Computed values

We ran DFT-r2SCAN on Y$_{3}$ZrN$_{4}$ (No. 65) and found that its interband ε2 (0.5 eV) is 0.21, its interband ε2 (0.75 eV) is 0.08, its interband ε2 (1 eV) is 2.4, its interband ε2 (1.25 eV) is 0.73, its interband ε2 (1.5 eV) is 0.34 and its interband ε2 (2 eV) is 0.16.